Simulation summary

the GaSb/InGaSb (25% In) heterojunction, coherently strained to (001)-oriented GaSb was studied in HSE06 with spin–orbit coupling, where its electron barrier from GaSb into In₀.₂₅Ga₀.₇₅Sb equals -0.107 eV, its hole barrier from GaSb into In₀.₂₅Ga₀.₇₅Sb equals -0.083 eV, its theoretical bandgap of GaSb equals 0.589 eV and its theoretical bandgap of In₀.₂₅Ga₀.₇₅Sb equals 0.400 eV.
the AlGaSb (31.25% Al)/GaSb heterojunction, coherently strained to (001)-oriented GaSb was studied in HSE06 with spin–orbit coupling, where its electron barrier from Al₀.₃₁₂₅Ga₀.₆₈₇₅Sb into GaSb equals -0.255 eV, its hole barrier from Al₀.₃₁₂₅Ga₀.₆₈₇₅Sb into GaSb equals -0.139 eV, its theoretical bandgap of Al₀.₃₁₂₅Ga₀.₆₈₇₅Sb equals 0.984 eV and its theoretical bandgap of GaSb equals 0.589 eV.